Computed values

Formula, Symmetry, Functional, DOS(EF) [per eV per atom]
monoclinic Al2Zn4Hf3, C2/m, r²SCAN, 0.37
orthorhombic Fe25La2P12, Pbam, r²SCAN, 0.47
hexagonal ZnCuLa, P-62m, r²SCAN, 0.82
monoclinic Ta3Te4Se2, C2/m, r2SCAN+rVV10, 0.34
orthorhombic V12Ge3Sb, Pmmm, r²SCAN, 1.20
tetragonal Al4Cu2Ni, I4/mmm, r²SCAN, 0.22
HfTiPdAu, P4mm, r²SCAN, 0.53
tetragonal Ga2Pd9Zr, P4/mmm, r²SCAN, 0.54
orthorhombic GaNi2Sc6, Immm, r²SCAN, 0.81
trigonal GaAu3Mg2, P-3m1, r²SCAN, 0.25
orthorhombic SnBiSr2Se5, Cmc2_1, r2SCAN+rVV10, 0.16
Pd8Ga2Te, C2/m, r²SCAN, 0.43